PET-OMAD-S (machine-learned potential) run on Cd2ZnSe3 [I-4m2] finished: softest optical mode frequency at q = 0 (negative if unstable) = 41.49 cm-1, average linear thermal expansion coefficient at 300 K = 6.036 ppm/K, macroscopic Grüneisen parameter at 300 K = 0.646, constant-pressure heat capacity (Cp) at 300 K = 144.24 J/(mol K), entropy at 298.15 K = 245.52 J/(mol K)
PET-OMAD-S (machine-learned potential) run on CaGe2 [P-3m1] finished: softest optical mode frequency at q = 0 (negative if unstable) = 155.1 cm-1, average linear thermal expansion coefficient at 300 K = 13.91 ppm/K, linear thermal expansion coefficient perpendicular to the c axis at 300 K = 17.30 ppm/K, linear thermal expansivity along c at 300 K = 7.119 ppm/K, macroscopic Grüneisen parameter at 300 K = 1.192, constant-pressure heat capacity (Cp) at 300 K = 72.27 J/(mol K)
PET-OMAD-S (machine-learned potential) run on LiYSe2 [#166] finished: softest optical mode frequency at q = 0 (negative if unstable) = 127.7 cm-1, average linear thermal expansion coefficient at 300 K = 30.21 ppm/K, linear thermal expansion coefficient perpendicular to the c axis at 300 K = 26.98 ppm/K, linear thermal expansivity along c at 300 K = 36.67 ppm/K, macroscopic Grüneisen parameter at 300 K = 2.173, constant-pressure heat capacity (Cp) at 300 K = 100.72 J/(mol K)
PET-OMAD-S (machine-learned potential) run on ordered Cd0.5Mg0.5S [#160] finished: softest optical mode frequency at q = 0 (negative if unstable) = 57.52 cm-1, average linear thermal expansion coefficient at 300 K = 5.005 ppm/K, macroscopic Grüneisen parameter at 300 K = 0.547, constant-pressure heat capacity (Cp) at 300 K = 45.34 J/(mol K), entropy at 298.15 K = 62.28 J/(mol K)
PET-OMAD-S (machine-learned potential) run on LuBi2O4Br [P4/mmm] finished: softest optical mode frequency at q = 0 (negative if unstable) = 68.78 cm-1, average linear thermal expansion coefficient at 300 K = 17.73 ppm/K, macroscopic Grüneisen parameter at 300 K = 1.814, constant-pressure heat capacity (Cp) at 300 K = 178.32 J/(mol K), entropy at 298.15 K = 229.36 J/(mol K)
PET-OMAD-S (machine-learned potential) run on HfPtSi [#62] finished: softest optical mode frequency at q = 0 (negative if unstable) = 79.35 cm-1, average linear thermal expansion coefficient at 300 K = 8.618 ppm/K, macroscopic Grüneisen parameter at 300 K = 2.025, constant-pressure heat capacity (Cp) at 300 K = 69.42 J/(mol K), entropy at 298.15 K = 96.57 J/(mol K)
PET-OMAD-S (machine-learned potential) run on tetragonal GeO2 finished: softest optical mode frequency at q = 0 (negative if unstable) = 131.1 cm-1, average linear thermal expansion coefficient at 300 K = 5.375 ppm/K, linear thermal expansion coefficient perpendicular to the c axis at 300 K = 6.991 ppm/K, linear thermal expansivity along c at 300 K = 2.144 ppm/K, macroscopic Grüneisen parameter at 300 K = 1.163, constant-pressure heat capacity (Cp) at 300 K = 52.50 J/(mol K); vs experiment: linear thermal expansion coefficient = 4.51 10⁻⁶/K (tetragonal, 300 K, directional average), linear thermal expansion coefficient = 7.01 10⁻⁶/K (tetragonal, in the basal plane, 300 K), linear thermal expansion coefficient = 1.61 10⁻⁶/K (tetragonal, along c, 300 K), Grüneisen parameter = 1.166 (rutile, 293 K, thermal, from Hill average bulk modulus, ultrasonic pulse), heat capacity = 50.166 J/(mol K) (crII, 298.15 K)